DFT results

When Au2AgGa (P4/mmm) (on the lattice of Pd2AgGa) is calculated with PBEsol, the N(E) within ~0.2 eV of EF is 0.266 states/eV per atom, the average electron speed at the Fermi level is 10.38 10⁵ m/s, the Drude ħω_p (rms average over x, y and z) is 8.792 eV, the basal-plane Drude plasma energy ħω_p is 8.898 eV, the c-axis unscreened plasma energy is 8.576 eV and the directionally averaged resistivity–mean free path product is 8.277 10⁻¹⁶ Ω m².

As measured, CrPt3 (Pm-3m) has an ordered moment of 2.22 μB (for Cr, 300 K, ordered alloy). When L12 CrPt3 is calculated with r²SCAN, the N(E) within ~0.2 eV of EF is 1.185 states/eV per atom, the average electron speed at the Fermi level is 3.496 10⁵ m/s, the degree of spin polarisation around EF is 51.51 % and the largest on-site spin moment is 3.151 μB.

When TiPH (F-43m, #216) is calculated with PBEsol, the N(E) within ~0.2 eV of EF is 0.617 states/eV per atom and the average electron speed at the Fermi level is 2.591 10⁵ m/s.

We ran r²SCAN on Ta4WMoCu2 (Amm2, #38) and found that its N(E) within ~0.2 eV of EF is 0.728 states/eV per atom.

When PtCu2 (P-62m, #189) is calculated with PBEsol, the N(E) within ~0.2 eV of EF is 0.465 states/eV per atom.

We ran r²SCAN+D3(BJ) on CaScZn4 (Pmmm, #47) (-1% biaxial strain in the (001) plane) and found that its N(E) within ~0.2 eV of EF is 0.481 states/eV per atom, its strain energy is 1.602 meV/atom and its mean in-plane stress σ∥ (positive = tensile) is -1.445 GPa.

We ran PBEsol on Ba2CaNbO6 (C2/m, #12) (-3% uniaxial strain along [100]) and found that its N(E) within ~0.2 eV of EF is 0.966 states/eV per atom, its strain energy is 6.044 meV/atom and its uniaxial stress (tension positive) is -4.381 GPa.

When Ti2Rh6B(111) (Fm-3m, #225) (18.0 Å film) is calculated with PBEsol, the N(E) within ~0.2 eV of EF is 0.729 states/eV per atom.

When the (101) facet of khatyrkite (Al2Cu) (5.6 Å film) is calculated with LDA, the N(E) within ~0.2 eV of EF is 0.405 states/eV per atom.

We ran LAK on ScZrPSe (R3m, #160) and found that its N(E) within ~0.2 eV of EF is 0.289 states/eV per atom and its average electron speed at the Fermi level is 3.232 10⁵ m/s.

When a (11-20) film of Mg2Pd3Sb (about 9 Å thick (on the ordered crystal's own axes)) is calculated with PBEsol, the N(E) within ~0.2 eV of EF is 0.347 states/eV per atom.

When WRu2Li (Fm-3m, #225) is calculated with HSE06, the N(E) within ~0.2 eV of EF is 0.574 states/eV per atom and the average electron speed at the Fermi level is 4.849 10⁵ m/s.

We ran vdW-DF-cx on Ni3P2 (P-4m2, #115) and found that its N(E) within ~0.2 eV of EF is 0.743 states/eV per atom.

When TaTi3Mo4 (Pmm2, #25) is calculated with r²SCAN, the N(E) within ~0.2 eV of EF is 0.987 states/eV per atom.

We ran r²SCAN on WMoSiGe3(010) (Cm, #8) (9.8 Å film) and found that its N(E) within ~0.2 eV of EF is 0.539 states/eV per atom.

When BaMgAg(001) (Pnma, #62) (17.9 Å film) is calculated with TM (remark: doubtful), the N(E) within ~0.2 eV of EF is 0.759 states/eV per atom.

We ran HSE06+D3(BJ) on SO2 (sulfur dioxide) (P42/mnm, #136) and found that its N(E) within ~0.2 eV of EF is 0.064 states/eV per atom.

When a (101)-cut slab of NiAu2Zn3 (about 9 Å thick (on the ordered crystal's own axes)) is calculated with HSE03, the N(E) within ~0.2 eV of EF is 0.268 states/eV per atom.

We ran r²SCAN on W3MoC4 (Amm2) and found that its N(E) within ~0.2 eV of EF is 0.153 states/eV per atom.

We ran LDA on Ga3AlAsSb3 (P3m1) (-2% uniaxial strain along [11-20]) and found that its N(E) within ~0.2 eV of EF is 0.037 states/eV per atom, its strain energy is 3.081 meV/atom and its uniaxial stress (tension positive) is -1.909 GPa.

When Sc2Sb2Se3Te3 (Imm2, #44) is calculated with r²SCAN (remark: doubtful), the N(E) within ~0.2 eV of EF is 0.463 states/eV per atom.

When rutile MoO2 (P42/mnm) is calculated with HSE06, the N(E) within ~0.2 eV of EF is 0.075 states/eV per atom, the degree of spin polarisation around EF is 100 % and the largest on-site spin moment is 1.354 μB.

We ran r²SCAN+D3(BJ) on Sc3As2S(10-10) (P-3m1, #164) (6.5 Å film) and found that its N(E) within ~0.2 eV of EF is 0.895 states/eV per atom.

We ran HSE06 on MgLaPt2P2 (P-3m1) and found that its N(E) within ~0.2 eV of EF is 0.187 states/eV per atom, its shear modulus (VRH average) is 32.52 GPa, its Hill Young's modulus EH is 89.16 GPa, its C11 is 239.9 GPa, its C12 is 144.3 GPa and its C13 is 58.28 GPa.

We ran LDA on AgAuSn (F-43m, #216) and found that its N(E) within ~0.2 eV of EF is 0.360 states/eV per atom and its average electron speed at the Fermi level is 11.39 10⁵ m/s.

We ran BLYP on La2ZnSi (Fm-3m, #225) (on the lattice of La2AgSi) and found that its N(E) within ~0.2 eV of EF is 0.789 states/eV per atom and its average electron speed at the Fermi level is 3.485 10⁵ m/s.

When Ta2Ru3Al (P4/mmm, #123) is calculated with WC, the N(E) within ~0.2 eV of EF is 0.821 states/eV per atom.

We ran HSE12s on Hf3NbN4 (I4/mmm, #139) and found that its N(E) within ~0.2 eV of EF is 0.328 states/eV per atom.

We ran r²SCAN on RhPdZnGa(110) (F-43m, #216) (12.7 Å film) and found that its N(E) within ~0.2 eV of EF is 0.324 states/eV per atom.

When CuGeAsTe (R3m, #160) is calculated with r²SCAN, the N(E) within ~0.2 eV of EF is 0.266 states/eV per atom and the average electron speed at the Fermi level is 4.420 10⁵ m/s.

We ran PBEsol on Y2ZrC3 (P-3m1, #164) (on the lattice of Y2ZrN3) and found that its N(E) within ~0.2 eV of EF is 0.550 states/eV per atom.

When TiWS2Se2 (P-3m1) is calculated with SCAN+rVV10, the N(E) within ~0.2 eV of EF is 0.293 states/eV per atom.